| Crystal | Space group | Functional | States at Fermi level with spin-orbit coupling [per eV per atom] |
|---|---|---|---|
| Y6FeTe2 | P-62m | r²SCAN+rVV10 | 0.84 |